Computed values

crystal; space group; method; result
BaLaCuCmO5; Cmmm, #65; DFT (r2SCAN); "closest Cu–O contact distance 1.92 Å; dNN(Cm–O) 2.32 Å; closest La–O contact distance 2.36 Å; closest Ba–O contact distance 2.92 Å"
HfIn2; Cmcm; DFT (r2SCAN); "nearest-neighbour In–In distance 2.97 Å; closest Hf–In contact distance 3.02 Å"